First-principles data

Formula & Symmetry & System & Method & Remark & Surface energy [J/m²] \\
\hline
Cu₈As(4 1 1) surface & I4/mmm & - & r2SCAN meta-GGA & - & 1.34 \\
Y₂MnO₅(0 0 1) surface & C2/m & - & r2SCAN meta-GGA & - & 1.27 \\
Al₃Si(2 1 1) surface & Pm3̄m & - & r2SCAN meta-GGA & - & 0.80 \\
ZnIn₂SnN₄(0 1 0) surface & Pmn2₁ & - & r2SCAN meta-GGA & - & 1.50 \\
Fe5Ga2Si & C2/m & (10-2) surface & r2SCAN meta-GGA & - & 1.70 \\
Ti₆Ga₂C(0001) surface & P3̄m1 & - & r2SCAN meta-GGA & - & 1.91 \\
ordered Ga₀.₄Al₀.₆P₀.₂As₀.₈(112̄0) surface & R3m & 6.0-Å-thick slab & HSE06 hybrid DFT & - & 0.83 \\
TaMo7 & R-3m & (10-10) surface, 5.1 Å film & EAM (force field) & - & 2.54 \\
SrNi₂Ga₂(1 0 0) surface & P4/nmm & 4.2-Å-thick slab & DFT (PBEsol) & - & 0.95 \\
Ta₃VC₄(1 0 0) surface & Pm3̄m & - & DFT (PBEsol) & - & 1.71 \\
Ba₂Mn₂O₅(1 1 3̄) surface & C2 & - & r2SCAN meta-GGA & may be polar & 1.03 \\
Ni₂GaP(0 0 1) surface & P2₁/c & 7.8-Å-thick slab & HSE06 hybrid DFT & doubtful: it includes the strain energy of another functional's geometry & 1.84 \\